First-principles data

| Formula | Theory | Valence offset (film less substrate) [eV] | Conduction offset (film less substrate) [eV] |
|---|---|---|---|
| F-43m GaP(110) on Fm-3m ThO2(110) | r2SCAN+rVV10 with HSE06 band edges | 2.91 | -0.908 |